Computed values

Q: What does SevenNet-0+D3(BJ) (machine-learned potential) give for defect chalcopyrite HgIn2Te4 [I-4]?
A: The volume of the unit cell is 483.7 Å³ and the number of formula units Z is 2.

Task: estimate the r2SCAN result for CuAlHfTiO6 [R3].
Answer: unit cell volume (hexagonal axes, 30 atoms) 307.9 Å³ and volume per atom 10.26 Å³